Calculated properties

Within HSE06, NbSeIBr2 (space group P2/c, monoclinic) is found to have a computed least direct gap of 1.70 eV.
Within r2SCAN, KTcO3 (space group Pm-3m, cubic) is found to have a size of the spin polarisation at Fermi level of 0.0 %.
K2Cd(N3)4 (space group I-42m) was studied in DD-r2SCANH with spin-orbit coupling, where its excess of the least direct gap over the band gap by DD-r2SCANH equals 0.02 eV.
ZnHfO2F2 (space group P2/c, monoclinic) was studied in r2SCAN+rVV10, where its net moment equals 0.0 μB per atom.
AlBAs2 (space group R3m, rhombohedral) was studied in HSE06, where its computed band gap equals 1.1 eV.
Within PET-MAD-S 1.6 (machine-learned potential), CsNaS (space group P4/nmm, tetragonal) (at a pressure of 0.5 GPa) is found to have a mean lattice thermal conductivity at 300 K of 1.791 W/(m K), a lattice thermal conductivity across the c axis at 300 K of 1.941 W/(m K), a lattice thermal conductivity along the c axis at 300 K of 1.489 W/(m K) and a mean lattice thermal conductivity at 300 K with a single isotope of each element of 1.793 W/(m K).
Within r2SCAN, Cr2Ti2CN3 (space group P4/mmm) is found to have a volume of 9 Å³ per atom.
Within r2SCAN+rVV10, Mn(OH)4 (space group Pc, monoclinic) is found to have a density of 3.24 g/cm³, an energy above competing phases of 74 meV/atom and a cohesive energy of 4.02 eV/atom.